Q: What does PBEsol+U+V give for TmCrO₄ [I4₁/amd] (element: Cr)?
A: The average Hubbard interaction ⟨U⟩ by the linear-response (LR) method is 6.99 eV, the average intersite interaction V with the ligands from linear-response theory is 1.40 eV and the fraction of d character at the top of the valence band in PBEsol+U+V is 28 %.

Task: estimate the r2SCAN+rVV10 result for cubic ZnS(111)A on monoclinic BaO₂H₂(001).
Answer: ideal work of separation 1.03 J m-2, shortest distance across the interface 2.04 Å and dipole-induced potential shift at the interface 2.05 eV

Task: estimate the r2SCAN meta-GGA result for Hf₂GaGe₃ [Amm2] (remark: metallic, and in good metals electrons carry most of the heat).
Answer: Pugh's ductility index (B/G) 1.48, speed of longitudinal sound waves 4.79 km/s, transverse speed of sound 2.86 km/s, mean sound speed 3.16 km/s, θ_Debye 362 K and minimum lattice thermal conductivity κ_min 0.86 W/(m K)

Experimentally, ScF3 (Pm-3m) has a cohesive energy of 5.86 eV per atom (heats of formation) and a density of 2.5 g/cm³.
Task: estimate the r2SCAN meta-GGA result for cubic ScF₃.
Answer: E_hull 0.0 meV/atom, E_coh 5.92 eV/atom and ρ_calc 2.59 g/cm^3